Computed values

ScInSi2O7 (C2, monoclinic) by MACE-MPA-0 (machine-learned potential) -> cell volume 268.1 Å³, number of formula units Z 2